| compound | symmetry | case | method | result |
|---|---|---|---|---|
| rhombohedral KIO3 | - | - | r2SCAN | electronic permittivity 3.41; lowest optical vibration at Γ 86 cm⁻¹; highest vibration at Γ, with the longitudinal shift 807 cm⁻¹; mean frequency of the polar vibrations 98 cm⁻¹; ions' part of the static permittivity 5.9 |
| Bi2O2S | P-3m1 | - | r2SCAN+D4, harmonic | lowest optical phonon at Γ (negative if imaginary) by r2SCAN 67 cm⁻¹; highest phonon at Γ without the LO shift by r2SCAN 391 cm⁻¹; lowest phonon among the waves that double the cell (negative if imaginary) by r2SCAN 45 cm⁻¹; most imaginary phonon (negative, or 0 if there is none) by r2SCAN -42 cm⁻¹; top of the phonon spectrum by r2SCAN 496 cm⁻¹ |
| GaAlN2 | P3m1 | (11-20) surface, 7.9 Å film | vdW-DF | calculated smallest direct gap 2.280 eV |
| ordered Nb0.5Ta0.5N | P-3m1, trigonal | - | PBEsol | density 11.80 g/cm³; mean distance to the nearest neighbour 2.212 Å; lattice constant a 2.900 Å; lattice constant c 5.832 Å; mean distance from the Nb site to its 6 nearest neighbours 2.236 Å |
| Li3MgN | P-3m1 | - | r2SCAN | volume 15.1 Å³ per atom |
| sodium lithium sulfide (NaLiS) | P4/nmm, tetragonal | - | PBE | density 1.93 g/cm³; energy above competing phases -6 meV/atom; cohesive energy 3.14 eV/atom |
| Fe(OH)Cl | Pmc21, orthorhombic | - | PBE | largest atomic moment 3.37 μB; magnetisation 0.00 T; lead of parallel spins over the best other order -7 meV per magnetic atom |
| intermetallic MgCo2Sn | Fm-3m, cubic | - | r2SCAN | energy of formation 0.04 eV per atom |